formula  symmetry  method  result
RaCuZnF7  P21/c  r2SCAN+U  unit cell volume 534.0 Å³; number of atoms in the cell 40
SnPbMg2Se2Te2  P3m1  DFT-HSE06  unit-cell volume (8 atoms) 255.8 Å³
InCl  Cmcm, orthorhombic  DFT (LDA)  unit cell volume 209.2 Å³; number of formula units Z 4; volume per atom 26.16 Å³
Pd6AlSb  P4/mmm, tetragonal  DFT-r2SCAN  unit cell volume 122.8 Å³; number of atoms in the cell 8
FeCoNi2  Fm-3m  DFT (LDA)  volume of the conventional unit cell 166.0 Å³; number of atoms in the cell 16
face-centered cubic Ta  -  DFT-PBE  unit cell volume 75.02 Å³; number of atoms in the cell 4
ScNbN2O  Cmmm, orthorhombic  MACE-MPA-0+D3(BJ) (machine-learned potential)  unit cell volume 326.4 Å³; number of formula units Z 4; volume per atom 16.32 Å³
LiAgMgSiSe3Te  P1  DFT-HSE06  cell volume V (8 atoms) 206.6 Å³
Ac2Se2Te  P-3m1, trigonal  DFT-HSE06  unit cell volume (Z = 1) 178.9 Å³
Ba2PtGe3  Fmmm  DFT-r2SCAN  unit-cell volume 1305 Å³; number of atoms in the cell 48
Pt4PdNi  Cmmm, orthorhombic  DFT-PBEsol  volume of the conventional unit cell (Z = 2) 173.6 Å³
Ba2YF7  P-1, triclinic  DFT-r2SCAN  cell volume (Z = 2) 334.4 Å³; volume per atom 16.72 Å³
GeTa2O6  Cc, monoclinic  DFT-r2SCAN  conventional cell volume (Z = 4) 455.4 Å³
2H-SiGe  -  SevenNet-0 (machine-learned potential)  volume of the unit cell 88.27 Å³; number of atoms in the cell 4
Ag3BiSe4  Pc, monoclinic  DFT-PBEsol  unit-cell volume 434.0 Å³; number of formula units Z 2; volume per atom 27.12 Å³
Y2Mn2Cu15  R-3m, rhombohedral  DFT-r2SCAN  cell volume (hexagonal axes) 780.3 Å³; number of atoms in the cell 57
CsSr2BiO5  Immm, orthorhombic  DFT-HSE06  cell volume V 316.9 Å³; number of atoms in the cell 18; volume per atom 17.60 Å³
griceite (LiF)  -  vdW-DF2  volume of the unit cell 67.60 Å³; number of formula units Z 4; volume per atom 8.450 Å³
Mg3Nb2S8  C2/m  DFT-HSE06  volume of the unit cell (26 atoms) 573.1 Å³
BiAsO2S  P21/c, monoclinic  r2SCAN+D4  volume of the conventional unit cell 380.2 Å³; number of formula units Z 4
Mg2Cu3SbO6  R-3c  DFT-r2SCAN  unit cell volume (hexagonal axes, 72 atoms) 851.2 Å³; volume per atom 11.82 Å³
Cu2MgSiSeTe3  Cm, monoclinic  DFT-PBEsol  cell volume V 410.9 Å³; number of atoms in the cell 16
Ca3GeO5  P-43m, cubic  DFT-PBEsol  conventional cell volume (9 atoms) 128.0 Å³
orthorhombic LaInO3  -  HSE06+D3  volume of the unit cell (Z = 4) 272.8 Å³
C12H10MnN4O10  C2/c  r2SCAN+rVV10  cell volume (148 atoms) 1379 Å³
ZrSi4C3Ge2  P3m1, trigonal  GFN1-xTB (tight binding)  volume of the unit cell (Z = 1) 157.3 Å³
Zn3W3O8  R-3m, rhombohedral  DFT-r2SCAN  cell volume V (hexagonal axes) 1114 Å³; number of formula units Z 6
Mg2ZnO3  P4/nmm, tetragonal  SevenNet-l3i5 (machine-learned potential)  cell volume (Z = 2) 118.1 Å³
CaAgBi  P63mc, hexagonal  r2SCAN+SOC  unit cell volume 159.6 Å³; number of atoms in the cell 6
RhSbTeO6  P-31c, trigonal  r2SCAN+rVV10  conventional cell volume 215.8 Å³; number of atoms in the cell 18
MgLiCuZn  F-43m  vdW-DF3-opt1  volume of the conventional unit cell (16 atoms) 234.3 Å³
In4P3Sb  Amm2, orthorhombic  DFT-r2SCAN  cell volume 447.7 Å³; number of formula units Z 2; volume per atom 27.98 Å³